{"formula": "W3MoTe2Se4S2", "sg": "P3m1", "xc": "r²SCAN+rVV10", "formation energy relative to the convex hull [meV atom⁻¹]": 80, "cohesive energy of the solid [eV per atom]": 4.96, "DOS at E_F [per eV per atom]": 0.06, "unenhanced Sommerfeld coefficient γ [mJ/(mol K²)]": 1.8, "density ρ [g/cm^3]": 8.41, "formation enthalpy with spin-orbit coupling [eV per atom]": -0.513}
{"formula": "SrPt3In3", "sg": "P63/m", "xc": "DFT-r2SCAN", "formation energy relative to the convex hull [meV atom⁻¹]": 88, "cohesive energy of the solid [eV per atom]": 4.39, "DOS at E_F [per eV per atom]": 0.27, "unenhanced Sommerfeld coefficient γ [mJ/(mol K²)]": 4.41, "density ρ [g/cm^3]": 10.15, "formation enthalpy with spin-orbit coupling [eV per atom]": -0.637}